rutile NbO<sub>2</sub>, inner-shell 1s electrons of O atoms, reference: IrO2, in space group 136 / DFT-r2SCAN / core-level binding energy referenced to the Fermi level 530.44 eV / core-level shift 0.44 eV / initial-state contribution to the core-level shift -0.09 eV / final-state contribution to the CLS 0.53 eV